crystal & symmetry & theory & result \\
\hline
ZnCdIn4Se8 & C2 & PW91 & unit cell volume 808.3 Å³; number of formula units Z 2 \\
hexagonal Nb5P6 & P6_3/mcm & PBE & unit-cell volume 373.5 Å³; number of atoms in the cell 22 \\
orthorhombic RbK3Hg2O4 & Amm2 & PBEsol & conventional cell volume 438.9 Å³; number of formula units Z 2; volume per atom 21.94 Å³ \\
monoclinic Ag2CO3 & P2_1/m & PBE & conventional cell volume 163.7 Å³; number of atoms in the cell 12 \\
Ti8C7 & P4332 & r2SCAN & cell volume V 651.6 Å³; number of formula units Z 4; volume per atom 10.86 Å³ \\
In2Ga2NAs3 & Cm & PET-OMAD-S (machine-learned potential) & conventional cell volume (16 atoms) 348.4 Å³ \\
tetragonal Ti2Co3NiAl6 & I4mm & HSE06 & cell volume 307.5 Å³; number of formula units Z 2 \\
NbCO4 & Cmm2 & r2SCAN+rVV10 & unit-cell volume 381.1 Å³; number of formula units Z 4 \\
rhombohedral ordered Al0.25In0.75As0.25Sb0.75 & R3m & PBEsol & unit-cell volume (hexagonal axes) 755.1 Å³; number of atoms in the cell 24; volume per atom 31.46 Å³ \\
trigonal RuW2AlN4 & P3m1 & mBEEF & unit cell volume (8 atoms) 90.00 Å³; volume per atom 11.25 Å³ \\
KNa2TlBr4 & P2/m & PET-OMat-S+D3(BJ) (machine-learned potential) & cell volume V (Z = 1) 244.9 Å³; volume per atom 30.61 Å³ \\
cubic Rh2NiAl & Fm-3m & r2SCAN & cell volume V (Z = 4) 206.1 Å³; volume per atom 12.88 Å³ \\